Computed values

crystal & space group & method & remark & formation energy referenced to the Cmcm phases of LaGa and LaAl [meV per atom] \\
\hline
La4AlGa3 & Cm & DFT (PBEsol) & doubtful: the cell and its end members may not have kept one structure & -1.672 \\